First-principles data

As2Se3 [P-3m1, no. 164], +2.4% biaxial (0001) strain at constant perpendicular cell length; rVV10; lowest zone-centre optic mode frequency (negative when imaginary): -52.11 cm⁻¹
Al3GaGe2W3 [C2, no. 5], neutral Al vacancy defect (Vac_Al) (next to 3 Ga, 2 Ge and 5 W), 27-atom supercell, referenced to the pure elements; DFT (r2SCAN); energy of formation: 2.88 eV
CoNi3 [P4/mmm, no. 123]; DFT (r2SCAN); lattice parameter a: 2.447 Å; unit-cell parameter c: 7.046 Å; mass density: 9.252 g/cm³; average distance from each atom to its closest neighbor: 2.447 Å; average nearest-neighbor distance around Ni (CN = 12): 2.461 Å
CuGaTe4Zn2 [I-42m, no. 121]; r2SCAN and r2SCAN+rVV10; ε∞: 9.40; ionic dielectric constant ε_ion: 2.13; refractive index: 3.07; Δn: 0.027; sub-gap reflectivity R: 0.258; electronic polarizability: 38.7 Å³ per formula unit